| formula | space group | system | functional | remark | result |
|---|---|---|---|---|---|
| hafnium molybdenum nitride HfMoN2 | No. 187 | - | GGA-PBEsol | - | bulk modulus 259 GPa |
| intermetallic MoGaAl | No. 1 | - | r²SCAN | - | resistivity times mean free path along worst axis 57.5 ×10⁻¹⁶ Ω m² |
| MgCd2ZnTe2S2 | Cmm2 | - | HSE | - | mean distance from S to its 4 nearest neighbours 2.526 Å |
| Ca2GeSe4 | No. 62 | - | r2SCAN+rVV10 | - | bulk over shear modulus 2.49; longitudinal sound speed 3.91 km/s; transverse sound speed 2.00 km/s; mean sound speed 2.24 km/s; Debye temperature 218 K; minimum lattice thermal conductivity 0.47 W/(m K) |
| silver bismuth oxide AgBiO2 | No. 11 | - | r²SCAN | - | formation energy -0.9 eV per atom |
| BaAg2P2 | I4/mmm | - | r²SCAN | - | states at the Fermi level per eV per atom of its element (Ba 5d) 0.27; states at the Fermi level per eV per atom of its element (Ag 4d) 0.029; states at the Fermi level per eV per atom of its element (P 3p) 0.12 |
| Ba(SCN)Cl·H2O | No. 62 | - | r2SCAN+rVV10 | - | rms displacement at 298 K (O, a) 0.233 Å; rms displacement at 298 K (O, b) 0.158 Å; rms displacement at 298 K (O, c) 0.156 Å; rms displacement at 298 K (N, a) 0.126 Å; rms displacement at 298 K (N, b) 0.144 Å; rms displacement at 298 K (N, c) 0.181 Å |
| GaSiS | No. 166 | - | r2SCAN+rVV10 | - | formation energy -0.5 eV per atom |
| MgCuP | Pnma | Mg on Cu's site | r2SCAN with HSE06 band edges | further charges may be stable | transition level above valence band (+1/0) 0.48 eV; transition level below conduction band (+1/0) 0.01 eV |
| (110) intermetallic Zr4RuRh surface | No. 123 | d_slab = 6.9 Å | r2SCAN+rVV10 | - | work function 3.9 eV |
| RhTaO4 | I41md | - | DFT-LDA | - | computed smallest direct gap 0.973 eV |
| Ag2In2Te3Se | C2 | - | r2SCAN+rVV10 | - | mean Bader charge (Ag) 0.19 e; mean Bader charge (In) 0.91 e; mean Bader charge (Te) -0.49 e; mean Bader charge (Se) -0.74 e |
| lead zinc iodide Pb2ZnI6 | No. 162 | - | SCAN+rVV10 | - | volume 40 Å³ per atom |
| titanium molybdenum carbide Ti3MoC3 | No. 63 | (001) face, d_slab = 6.4 Å | r²SCAN | - | work function 4.1 eV |
| RhSbS | No. 29 | - | r²SCAN | - | mean Bader basin volume (Rh) 16.9 Å³; mean Bader basin volume (Sb) 20.1 Å³; mean Bader basin volume (S) 18.9 Å³ |
| HfMo2 (100) [Fd-3m] covered by Li (100) [Im-3m] | - | - | r2SCAN+rVV10 | - | work of separation 2.29 J/m²; shortest distance across 2.71 Å; contact potential -0.688 eV |
| Bi2Sb4STe8 | No. 8 | isolated sheet, 1 ML | rVV10 | - | cleavage energy 0.4 J/m² |
| CsMg3ZnP3 | Pmm2 | - | r²SCAN | - | mean Bader charge (Cs) 0.79 e; mean Bader charge (Mg) 1.61 e; mean Bader charge (Zn) 0.50 e; mean Bader charge (P) -2.04 e |
| strontium calcium aluminum oxide SrCaAl4O8 | No. 44 | - | HSE | - | computed least direct gap 6.33 eV; computed band gap with spin-orbit coupling 6.04 eV |
| Hf5Ru6Sn | Immm | 119Sn Mössbauer spectrum | r²SCAN | - | isomer shift against CaSnO3 or SnO2 (Sn) 1.24 mm/s; quadrupole splitting (Sn) -0.17 mm/s; field gradient Vzz (Sn) 1.96 ×10²¹ V/m²; field gradient's asymmetry (Sn) 0.62 |
| strontium gallium oxide SrGa2O4 | No. 14 | at 600 kelvin | r²SCAN | - | median free path (heat carriers) 7.3 nm; median speed (heat carriers) 2.4 km/s; median lifetime (heat carriers) 3.0 ps |
| CsSbCl4 | No. 12 | - | r2SCAN+rVV10 | - | mean Bader basin volume (Cs) 36.8 Å³; mean Bader basin volume (Sb) 20.7 Å³; mean Bader basin volume (Cl) 31.0 Å³ |
| YZr2Sn | Cmcm | - | r2SCAN+rVV10 | - | density 6.36 g/cm³; energy above competing phases -10 meV/atom; cohesive energy 5.50 eV/atom; states at Fermi level 0.50 per eV per atom |
| intermetallic W2CoPt | No. 47 | - | PBEsol+DMFT | - | largest lasting moment of a d shell in the paramagnet 0.431 μB; largest instantaneous moment of a d shell 1.512 μB; mass enhancement of the quasiparticles 1.486 |
| Ga3AlPN3 | No. 6 | +0.8% [100] uniaxial strain | HISS | - | computed smallest direct gap 1.332 eV; energy relative to the unstrained cell 0.820 meV/atom; uniaxial stress, positive in tension 2.569 GPa |
| As2STeSe | P2/m | - | r2SCAN+rVV10 | - | computed smallest direct gap 0.541 eV |
| YFeTeO6 | No. 163 | at 600 kelvin | r2SCAN+U | - | frequency below which heat is carried in 100 nm grains (50%) 84 cm-1; frequency below which heat is carried in 100 nm grains (90%) 229 cm-1 |
| intermetallic NiRh2Ir2 | No. 71 | - | r²SCAN | - | magnetisation 0.074 T; spin polarisation at Fermi level 0.0 % |
| lutetium tantalum oxide Lu3TaO7 | No. 2 | electron transport | HSE06+SOC | - | Seebeck coefficient at 300 K (doping 1e+18 per cm³) -644 μV/K; Seebeck coefficient at 300 K (doping 1e+19 per cm³) -446 μV/K; Seebeck coefficient at 300 K (doping 1e+20 per cm³) -248 μV/K; Seebeck coefficient at 300 K (doping 1e+21 per cm³) -71 μV/K |
| ScGeSe3 | No. 36 | - | r²SCAN | - | volume 25 Å³ per atom |
| nickel ruthenium phosphide NiRu3P4 | No. 6 | - | r²SCAN | - | states at the Fermi level per eV per atom of its element (Ni 3d) 0.29; states at the Fermi level per eV per atom of its element (Ru 4d) 0.38; states at the Fermi level per eV per atom of its element (P 3p) 0.14 |
| NiV2Te2O10 | No. 2 | - | HSE | - | free path beyond which half of the heat is carried at 300 K by the Boltzmann equation in HSE06 9.6 nm; share of the heat-carrying phonons' scattering that is by four-phonon collisions at 300 K by the Boltzmann equation in HSE06 14.9 % |